[AMSET without the carriers' screening of phonons (r²SCAN's bands fitted to HSE06's, with spin-orbit coupling)] chalcopyrite LiInTe2: mobility of electrons at 600 K by AMSET = 35 cm²/(V s), Seebeck coefficient with 10¹⁹ electrons per cm³ at 600 K by AMSET = -266 μV/K, mobility of electrons at 600 K by AMSET along the second-best axis = 38 cm²/(V s), rate at which polar phonons scatter electrons in the pure crystal at 600 K = 122.1 per ps, share of polar phonons in the pure crystal's scattering of electrons at 600 K = 94 %, conductivity with 10¹⁹ electrons per cm³ at 600 K by AMSET = 43 S/cm